Computed values

Within r2SCAN meta-GGA, rhombohedral Ba₃Pt₈Ag (R3m) is found to have a ħω_p of 3.92 eV, a vF,rms of 4.31 ×10⁵ m/s, a product of electrical resistivity ρ and carrier mean free path λ of 15.5 ×10⁻¹⁶ Ω m², a min. plasma freq. of 3.83 eV, a largest principal plasma frequency of 4.11 eV and a product of bulk resistivity and mean free path (ρ0λ) along the optimal axis of 13.4 ×10⁻¹⁶ Ω m².
tetragonal Hf₂ZrSiO₈ (P-42m) was studied in HSE06 hybrid DFT, where its V/N equals 10.3 A^3/atom.
rhombohedral La₂Mn₂Ni₁₅ (R-3m) was studied in r2SCAN meta-GGA, where its on-site magnetic moment m_La equals -0.10 μB and its on-site magnetic moment m_Mn equals 3.68 μB.
Co3InSn5 (P6/mmm) was studied in r2SCAN meta-GGA, where its N(EF) with SOC equals 0.62 per eV per atom.